Cs2Ac2PaS6 (space group C2/m) by r2SCAN+rVV10 -> sizes of spin moments (with spin-orbit coupling, Pa) 0.83 μB, net spin moment (with spin-orbit coupling) 0.93 μB per formula unit
ScTiAu6 intermetallic (space group Pmm2) by DFT (r2SCAN) -> sizes of spin moments (with spin-orbit coupling, Ti) 0.45 μB, net spin moment (with spin-orbit coupling) 0.54 μB per formula unit
HfMn10Si2 (hafnium manganese silicide) (space group Cmcm) by DFT (r2SCAN) -> sizes of spin moments (with spin-orbit coupling, Hf) 0.36 μB, net spin moment (with spin-orbit coupling) 4.20 μB per formula unit
UO2I (space group Cmcm) by r2SCAN+rVV10 -> sizes of spin moments (with spin-orbit coupling, U) 0.79 μB
Y3CrPt12 intermetallic (space group P4/mmm) by DFT (r2SCAN) -> sizes of spin moments (with spin-orbit coupling, Cr) 3.19 μB
CsPbCo2Cl8 (cesium lead cobalt chloride) (space group R-3) by r2SCAN+U+rVV10 -> sizes of spin moments (with spin-orbit coupling, Co) 2.60 μB, net spin moment (with spin-orbit coupling) 6.62 μB per formula unit
CsLiPuCl6 (space group P-31c) by r2SCAN+rVV10 -> sizes of spin moments (with spin-orbit coupling, Pu) 3.67 μB, net spin moment (with spin-orbit coupling) 3.86 μB per formula unit
TaFe4Sn intermetallic (space group F-43m) by DFT (r2SCAN) -> sizes of spin moments (with spin-orbit coupling, Ta) 0.80 μB, sizes of spin moments (with spin-orbit coupling, Fe) 2.61 μB, net spin moment (with spin-orbit coupling) 8.92 μB per formula unit
HfMoCr (space group Imma) by DFT (r2SCAN) -> sizes of spin moments (with spin-orbit coupling, Cr) 1.91 μB
KNpCl5 (potassium neptunium chloride) (space group C2/c) by r2SCAN+rVV10 -> sizes of spin moments (with spin-orbit coupling, Np) 2.68 μB
M'-GdTaO4 by DFT (r2SCAN) -> sizes of spin moments (with spin-orbit coupling, Gd) 6.84 μB
Tl2AcPuS4 (thallium actinium plutonium sulfide) (space group P2/m) by r2SCAN+rVV10 -> sizes of spin moments (with spin-orbit coupling, Pu) 4.56 μB, net spin moment (with spin-orbit coupling) 4.84 μB per formula unit